Calculated properties

compound; symmetry; case; method; remark; result
stannite Cu2HgSiTe4; I-42m, no. 121; under uniaxial strain of +1.6% in the [100] direction; PET-OMat-S (machine-learned potential); without LO-TO splitting; ω_max(Γ) 333 cm⁻¹
Mo2CoGa3; P4_132, no. 213; -; r²SCAN; -; bulk modulus B 199 GPa
Y(TeO3)Br; Pnma; -; r²SCAN; -; "number of electrons in occupied 4p states per Br atom 5.5; occupied Br 4p band center relative to the valence band maximum -0.88 eV; number of electrons in occupied 2p states per O atom 5.0; occupied O 2p band center relative to the valence band maximum -2.31 eV"
BaAl2O4; P6322; -; GGA-PBEsol; -; lowest ω_opt(Γ) (< 0 if imaginary) 32.59 cm⁻¹